Simulation summary

alpha-lithium aluminum hexafluoride was studied in r2SCAN, where its mean net atomic charge of Li from Bader analysis equals 0.92 e, its mean net atomic charge of Al from Bader analysis equals 2.64 e and its mean net atomic charge of F from Bader analysis equals -0.90 e. orthorhombic RhPt$_{3}$In (Cmcm) was studied in r2SCAN, where its mean net atomic charge of Rh from Bader analysis equals -0.05 e, its mean net atomic charge of Pt from Bader analysis equals -0.34 e and its mean net atomic charge of In from Bader analysis equals 1.05 e.